Within r²SCAN, Y₅IrAg₄ (P4/mmm) is found to have a bare conduction-electron plasma energy E_p of 4.70 eV, a minimum unscreened plasma energy over polarizations of 4.36 eV, a first (lowest) plasmon energy of 11.65 eV, a plasmonic quality factor −ε_1/ε_2 at 633 nm of 0.52, a solar absorptivity of the opaque material of 39 % and a visible light transmittance of a 10 nm film of 51 %.
the HfZrSn (100) surface (P4/nmm) (8.2 Å film) was studied in r²SCAN, where its electronic DOS in a window of about ±0.2 eV centered on the Fermi energy equals 1.134 states/eV per atom.
Within r2SCAN+U, BaSr2VF8 (P2/m) is found to have an electron effective mass at 2° from c* of 0.52 m_0, an effective mass of electrons along the crystallographic b axis of 0.69 m_0 and a conduction-band effective mass at 2° from the a axis of 0.70 m_0.
Positive charge carriers (holes) in Ga₂GeO₅ (Cmcm) was studied in HSE06 with spin–orbit coupling, where its peak thermoelectric power factor per relaxation time at room temperature equals 16 ×10¹⁰ W/(m K² s), its peak thermoelectric power factor per relaxation time at 600 K equals 39 ×10¹⁰ W/(m K² s) and its peak thermoelectric power factor per relaxation time at 900 K equals 51 ×10¹⁰ W/(m K² s).
YVIr₂Al (I-4m2) was studied in MACE-MPA-0 (machine-learned potential), where its wavenumber of the lowest-lying optical phonon at the Brillouin zone centre (negative if imaginary) equals 86.06 1/cm.
Within r²SCAN, yttrium oxyorthogermanate (P2₁/c) is found to have a maximum polar LO phonon wavenumber of 851 1/cm.
RuPtZnAl (F-43m) was studied in r²SCAN, where its per-atom electron population of the occupied Ru(4d) states equals 7.8, its centroid of the occupied Ru 4d PDOS (E_F = 0) equals -1.96 eV, its per-atom electron population of the occupied Pt(5d) states equals 9.1, its centroid of the occupied Pt 5d PDOS (E_F = 0) equals -3.96 eV, its per-atom electron population of the occupied Zn(3d) states equals 10 and its centroid of the occupied Zn 3d PDOS (E_F = 0) equals -7.22 eV.
KRhO2 (P-3m1) was studied in OFR2, where its electron effective mass equals 1.04 m_0.